Calculations on Ta2Rh3 (Fdd2) with vdW-DF-cx (remark: doubtful: it includes the strain energy of another functional's geometry) yield a formation energy of -0.47 eV atom⁻¹. Calculations on Co1 Cu1 Te4 (C2/m) with r2SCAN yield a formation energy of -0.07 eV atom⁻¹. Calculations on Na2Cr2AsS6 (C2/m) with r2SCAN yield a distance to the convex hull of 9 meV atom⁻¹, a crystal binding energy relative to isolated atoms of 3.65 eV atom⁻¹ and a density ρ of 3.21 g/cm3. Calculations on Au4 Ba2 Ga1 Si3 (P-4m2) with r2SCAN yield a reflectivity at 450 nm of 46 %, a reflectivity at 550 nm of 53 %, a reflectivity at 633 nm of 55 % and a reflectivity at 650 nm of 56 %. Calculations on C16H15N3 (P-1) with r2SCAN+rVV10 yield a bulk modulus B_0 of 12 GPa. With HSE06, we obtain for Au1 S2 Y1 (C2/m) (same cell size and shape as YAuSe2) a calculated band gap of 2.90 eV. With r2SCAN, we obtain for In3Ga3Sn8 (Immm) a real part of the relative permittivity at 633 nm of -35 and a dielectric loss factor ε″ at 633 nm wavelength of 27. With r2SCAN+U, we obtain for Al1 Fe1 K1 Mg2 O12 Si3 (P1) a nearest-neighbour bond length d(Si–O) of 1.61 angstrom, a nearest-neighbour bond length d(Al–O) of 1.72 angstrom, a nearest-neighbour bond length d(Fe–O) of 1.78 angstrom, a nearest-neighbour bond length d(Mg–O) of 2.03 angstrom and a nearest-neighbour bond length d(K–O) of 2.71 angstrom. Calculations on V3W6Cr2 (C2/m) with r2SCAN yield a ρλ product along the least favorable axis of 19.9 ×10⁻¹⁶ Ω m². With r2SCAN+rVV10, we obtain for Cs3CeCu2Br9 (P-3m1) a 5p orbital population per Cs atom (occupied states) of 6.0, a DOS-weighted average of E − E_F over occupied Cs 5p states of -7.98 eV, a 5d orbital population per Ce atom (occupied states) of 1.8, a 4f orbital population per Ce atom (occupied states) of 1.4, a DOS-weighted average of E − E_F over occupied Ce 4f states of -0.41 eV and a 3d orbital population per Cu atom (occupied states) of 9.6. With r2SCAN, we obtain for Ga1 Si1 Zr4 (P4/mcc) an average interband contribution to Im(ε) in the 800–2500 nm range of 33. With HSE06+D3(BJ), we obtain for triclinic tetrathiafulvalene (C6H4S4) (pressure: 4 GPa) a calculated band gap of 2.19 eV. With r2SCAN+U, we obtain for Ca1 Ni1 O4 Pt1 (Imma) (remark: without LO-TO splitting) a highest phonon wavenumber at q = 0 (without LO–TO splitting) of 648 cm^-1. Calculations on AlTiO3 (P1) with r2SCAN+U yield a splitting between the top valence band and the next same-spin band of 0.03 eV. With r2SCAN, we obtain for Ca2 N6 Ra3 Si2 (C2/c) a mean Ra Bader volume of 28.7 Å3, a mean Ca Bader volume of 13.8 Å3, a mean Si Bader volume of 3.6 Å3 and a mean N Bader volume of 19.2 Å3. Calculations on Cd3 S1 Se2 (Cc) with r2SCAN+rVV10 yield a net magnetization of 0.00 μ_B/atom.